DFT results

SrAl2O4 (P21) was studied in r2SCAN, where its main Raman peak position equals 464 cm^-1, its area percentage of the strongest Raman peak equals 42, its Raman efficiency (strongest line) equals 26 ×10⁻⁹ per cm per sr, its total Raman scattering efficiency S equals 62 ×10⁻⁹ per cm per sr and its orientationally averaged clamped-ion permittivity equals 2.75.
Within r2SCAN, BaSr2F6 (I4/mmm) is found to have a main Raman peak position of 271 cm^-1, an area percentage of the strongest Raman peak of 40, a Raman efficiency (strongest line) of 8.6 ×10⁻⁹ per cm per sr, a total Raman scattering efficiency S of 21 ×10⁻⁹ per cm per sr and an orientationally averaged clamped-ion permittivity of 2.21.
Within r2SCAN, AlGa3N4 (Pm, monoclinic) is found to have a main Raman peak position of 557 cm^-1, an area percentage of the strongest Raman peak of 17, a Raman efficiency (strongest line) of 25 ×10⁻⁹ per cm per sr, a total Raman scattering efficiency S of 150 ×10⁻⁹ per cm per sr and an orientationally averaged clamped-ion permittivity of 5.07.
Within r2SCAN, BaCaO6SrW (Cm, monoclinic) is found to have a main Raman peak position of 824 cm^-1, an area percentage of the strongest Raman peak of 32, a Raman efficiency (strongest line) of 160 ×10⁻⁹ per cm per sr, a total Raman scattering efficiency S of 490 ×10⁻⁹ per cm per sr and an orientationally averaged clamped-ion permittivity of 4.08.
Within r2SCAN, AlO24P6Ta3 (R3, rhombohedral) is found to have a main Raman peak position of 1331 cm^-1, an area percentage of the strongest Raman peak of 17, a Raman efficiency (strongest line) of 66 ×10⁻⁹ per cm per sr, a total Raman scattering efficiency S of 390 ×10⁻⁹ per cm per sr and an orientationally averaged clamped-ion permittivity of 2.99.
Within r2SCAN, O8SiZr3 (I-42m, tetragonal) is found to have a main Raman peak position of 577 cm^-1, an area percentage of the strongest Raman peak of 20, a Raman efficiency (strongest line) of 90 ×10⁻⁹ per cm per sr, a total Raman scattering efficiency S of 450 ×10⁻⁹ per cm per sr and an orientationally averaged clamped-ion permittivity of 4.62.
Within r2SCAN, magnesium sulfide (MgS) (R3m, rhombohedral) is found to have a main Raman peak position of 325 cm^-1, an area percentage of the strongest Raman peak of 42, a Raman efficiency (strongest line) of 13 ×10⁻⁹ per cm per sr, a total Raman scattering efficiency S of 32 ×10⁻⁹ per cm per sr and an orientationally averaged clamped-ion permittivity of 3.76. In experiments on MgS (rock-salt, Fm-3m), the electronic permittivity is 5.11.
CuS7SnTb3 (P6_3, hexagonal) was studied in r2SCAN, where its main Raman peak position equals 348 cm^-1, its area percentage of the strongest Raman peak equals 51, its Raman efficiency (strongest line) equals 3300 ×10⁻⁹ per cm per sr, its total Raman scattering efficiency S equals 6400 ×10⁻⁹ per cm per sr and its orientationally averaged clamped-ion permittivity equals 7.13.
Within r2SCAN+rVV10 and r2SCAN, Al4BaSe7 (Pc, monoclinic) is found to have a main Raman peak position of 191 cm^-1, an area percentage of the strongest Raman peak of 49, a Raman efficiency (strongest line) of 1100 ×10⁻⁹ per cm per sr, a total Raman scattering efficiency S of 2300 ×10⁻⁹ per cm per sr and an orientationally averaged clamped-ion permittivity of 5.33.
Within r2SCAN, CaCu2Se4Si (I-42m, tetragonal) is found to have a main Raman peak position of 227 cm^-1, an area percentage of the strongest Raman peak of 38, a Raman efficiency (strongest line) of 2200 ×10⁻⁹ per cm per sr, a total Raman scattering efficiency S of 6000 ×10⁻⁹ per cm per sr and an orientationally averaged clamped-ion permittivity of 6.99.
Within r2SCAN+rVV10 and r2SCAN, C5H10ErNO8 (P2_1, monoclinic) is found to have a main Raman peak position of 3057 cm^-1, an area percentage of the strongest Raman peak of 6, a Raman efficiency (strongest line) of 30 ×10⁻⁹ per cm per sr, a total Raman scattering efficiency S of 500 ×10⁻⁹ per cm per sr and an orientationally averaged clamped-ion permittivity of 2.62.
O6SbSr2Y (P2_1/c, monoclinic) was studied in r2SCAN, where its main Raman peak position equals 743 cm^-1, its area percentage of the strongest Raman peak equals 38, its Raman efficiency (strongest line) equals 92 ×10⁻⁹ per cm per sr, its total Raman scattering efficiency S equals 240 ×10⁻⁹ per cm per sr and its orientationally averaged clamped-ion permittivity equals 3.70.